1. melt-quenched amorphous Zr₃₀.₈Y₃O₆₆.₂: r2SCAN+rVV10 (remark: a learned potential made the glass) specific mass 5.61 g/cm³
2. tetragonal MnCaTe₂ in P-4m2, #115: DFT (r2SCAN) volumetric mass density 3.89 g/cm³, ΔE vs. competing phases 188 meV per atom, cohesive energy per atom 3.54 eV atom⁻¹
3. a-FeNbSiB (atomic ratio Fe:Nb:Si:B = 63:7:18:12): DFT (r2SCAN) (remark: a learned potential made the glass) gravimetric density 6.953 g/cm³, average coordination number 12.005, average distance between bonded atoms 2.527 Å, ΔE_form -0.077 eV atom⁻¹
4. tetragonal AgHoTe₂ in P-42₁m, #113: r2SCAN+rVV10 volumetric mass density 7.62 g/cm³, ΔE vs. competing phases -1 meV per atom [expt.: AgHoTe2 (trigonal, CuScS2 type, P3m1): density = 7.8 g/cm³ (X-ray)]
5. orthorhombic YLa₃Cd₂O₈ in Amm2, #38: DFT-PBEsol volumetric mass density 6.644 g/cm³, average nearest-neighbor distance 2.110 Å, a-axis length 5.891 Å, unit-cell parameter b 5.891 Å, length of lattice vector c 12.37 Å, average Cd-site bond length (6 nearest neighbors) 2.208 Å
6. Ni2AsS in P-6m2: DFT-PBEsol volumetric mass density 6.97 g/cm³, ΔE vs. competing phases 78 meV per atom, total DOS at the Fermi energy 0.68 per eV per atom
7. orthorhombic Os₃Ru in Pmmn, #59: DFT (r2SCAN) volumetric mass density 20.10 g/cm³, ΔE vs. competing phases 0 meV per atom, cohesive energy per atom 7.61 eV atom⁻¹, total DOS at the Fermi energy 0.60 per eV per atom
8. Lu3Ru2Ge3 in Cmcm: DFT (r2SCAN) volumetric mass density 10.35 g/cm³, ΔE vs. competing phases -4 meV per atom, cohesive energy per atom 5.48 eV atom⁻¹, total DOS at the Fermi energy 0.33 per eV per atom
9. amorphous Si85Sr15 oxynitride with 62% N: r2SCAN+rVV10 (remark: a learned potential made the glass) gravimetric density 3.181 g/cm³, Young's modulus E 148.936 GPa, average number of nearest neighbors per cation 4.502, average distance between bonded atoms 1.958 Å, ΔE_form -1.805 eV atom⁻¹
10. trigonal WAl₇Ag₈O₁₆ in P-3m1, #164: r2SCANh volumetric mass density 6.83 g/cm³, ΔE vs. competing phases 174 meV per atom
11. Rb2Sc2Bi2Te in I4/mmm: DFT (r2SCAN) volumetric mass density 4.941 g/cm³, average nearest-neighbor distance 3.094 Å, a-axis length 5.376 Å, length of lattice vector c 18.76 Å, average Te-site bond length (4 nearest neighbors) 2.688 Å
12. hcp FeH: DFT (r2SCAN) volumetric mass density 6.93 g/cm³, ΔE vs. competing phases 73 meV per atom, cohesive energy per atom 3.43 eV atom⁻¹, total DOS at the Fermi energy 0.39 per eV per atom
13. orthorhombic Al₂CaO₄ in Cmcm, #63: DFT (r2SCAN) volumetric mass density 3.95 g/cm³, ΔE vs. competing phases 91 meV per atom, cohesive energy per atom 6.18 eV atom⁻¹ [expt.: Al2CaO4 (P21/c): density = 2.98 g/cm³]
14. orthorhombic AuTa₃Sr in Pmma, #51: DFT (r2SCAN) volumetric mass density 11.95 g/cm³, ΔE vs. competing phases 57 meV per atom, cohesive energy per atom 6.09 eV atom⁻¹
15. Mn4FeNi3 in Fmm2: DFT-PBEsol (remark: doubtful) volumetric mass density 9.138 g/cm³, average nearest-neighbor distance 2.399 Å, a-axis length 4.900 Å, unit-cell parameter b 7.814 Å, length of lattice vector c 8.575 Å, average nearest-neighbor distance around Fe (CN = 12) 2.433 Å
16. tetragonal Ga₂Ir₆B in I4/m, #87: r2SCAN+rVV10 volumetric mass density 17.79 g/cm³, ΔE vs. competing phases 63 meV per atom, cohesive energy per atom 6.64 eV atom⁻¹, total DOS at the Fermi energy 0.56 per eV per atom